DFT results

Formula  Space group  Functional  Result
ZnCu2Ni4  C2/m, No. 12  r²SCAN  Cu–Cu nearest-neighbor distance 2.48 Å; Ni–Ni nearest-neighbor distance 2.48 Å; nearest-neighbour bond length d(Ni–Zn) 2.48 Å
Zr3SiC2  P63/mmc, No. 194  r²SCAN  nearest-neighbour bond length d(Zr–C) 2.28 Å; nearest-neighbour bond length d(Zr–Si) 2.85 Å
Mg10Ir19B16  I-43m  r²SCAN  nearest-neighbour bond length d(Ir–B) 2.04 Å; nearest-neighbour bond length d(Mg–B) 2.54 Å
AmCm4O10  R-3m  r²SCAN  nearest-neighbour bond length d(Am–O) 2.18 Å; closest curium–oxygen separation 2.33 Å
HfNpNa2N4  P2/m, No. 10  r²SCAN  nearest-neighbour bond length d(Np–N) 2.11 Å; nearest-neighbour bond length d(Hf–N) 2.19 Å; nearest-neighbour bond length d(Na–N) 2.54 Å
Rh5SrP2  Immm, No. 71  r²SCAN  nearest-neighbour bond length d(Rh–P) 2.26 Å; nearest-neighbour bond length d(Sr–Rh) 3.19 Å
GaCuLa4  P21/m, No. 11  r²SCAN  nearest-neighbour bond length d(La–Cu) 2.78 Å; nearest-neighbour bond length d(La–Ga) 3.17 Å
MgAlF5  Immm  r²SCAN  nearest-neighbour bond length d(Al–F) 1.76 Å; nearest-neighbour bond length d(Mg–F) 1.89 Å
In3Pt2MgCa2  Cm, No. 8  r²SCAN  nearest-neighbour bond length d(Mg–Pt) 2.74 Å; nearest-neighbour bond length d(Pt–In) 2.76 Å; nearest-neighbour bond length d(Ca–Pt) 2.94 Å
MnMgRb2H6  P-3m1, No. 164  r²SCAN  nearest-neighbour bond length d(Mn–H) 1.70 Å; nearest-neighbour bond length d(Mg–H) 1.99 Å; nearest-neighbour bond length d(Rb–H) 2.95 Å
FeSrCs2Br6  C2/m, No. 12  r2SCAN+U+rVV10  nearest-neighbour bond length d(Fe–Br) 2.67 Å; nearest-neighbour bond length d(Sr–Br) 2.97 Å; nearest-neighbour bond length d(Cs–Br) 3.74 Å
Rh4Ni8Co  C2/m, No. 12  r²SCAN  nearest-neighbour bond length d(Co–Rh) 2.51 Å; Ni–Ni nearest-neighbor distance 2.51 Å; nearest-neighbour bond length d(Ni–Rh) 2.52 Å
AlIrCe  Pnma, No. 62  r²SCAN  nearest-neighbour bond length d(Ir–Al) 2.59 Å; nearest-neighbour bond length d(Ce–Ir) 2.83 Å
Pt5Pd5Fe2  C2/m, No. 12  r²SCAN  nearest-neighbour bond length d(Fe–Pt) 2.69 Å; nearest-neighbour bond length d(Fe–Pd) 2.71 Å; nearest-neighbour bond length d(Pd–Pt) 2.71 Å; Pt–Pt nearest-neighbor distance 2.71 Å
U2PaNa3Se6  C2/m, No. 12  r2SCAN+rVV10  nearest-neighbour bond length d(Pa–Se) 2.90 Å; nearest-neighbour bond length d(U–Se) 2.94 Å; nearest-neighbour bond length d(Na–Se) 2.98 Å
RhY4S3  Cmmm, No. 65  r²SCAN  nearest-neighbour bond length d(Y–Rh) 2.74 Å; nearest-neighbour bond length d(Y–S) 2.80 Å
Ir3Ti2Ca  P4/mmm, No. 123  r²SCAN  nearest-neighbour bond length d(Ti–Ir) 2.57 Å; Ca–Ca nearest-neighbor distance 3.06 Å
AgPtSr4  P4/mmm, No. 123  r²SCAN  nearest-neighbour bond length d(Sr–Pt) 3.23 Å; nearest-neighbour bond length d(Sr–Ag) 3.34 Å
Pu3B2N4  Immm  r²SCAN  nearest-neighbour bond length d(B–N) 1.47 Å; nearest-neighbour bond length d(Pu–N) 2.38 Å
RhNb5Ta6  Immm, No. 71  r²SCAN  nearest-neighbour bond length d(Ta–Rh) 2.80 Å; nearest-neighbour bond length d(Ta–Nb) 2.81 Å
Ti3C2P  P63/mmc  r²SCAN  nearest-neighbour bond length d(Ti–C) 2.13 Å; nearest-neighbour bond length d(Ti–P) 2.51 Å
Al3Zn4MgY2  P-4m2, No. 115  r²SCAN  nearest-neighbour bond length d(Zn–Al) 2.41 Å; nearest-neighbour bond length d(Mg–Zn) 2.61 Å; nearest-neighbour bond length d(Y–Al) 3.17 Å
Ag2MgBa6  Immm, No. 71  r²SCAN  Ag–Ag nearest-neighbor distance 2.89 Å; nearest-neighbour bond length d(Ba–Ag) 3.42 Å; nearest-neighbour bond length d(Ba–Mg) 3.73 Å
Tl3Y2ScTe6  C2/m  r2SCAN+rVV10  nearest-neighbour bond length d(Sc–Te) 2.96 Å; nearest-neighbour bond length d(Y–Te) 3.07 Å; nearest-neighbour bond length d(Tl–Te) 3.40 Å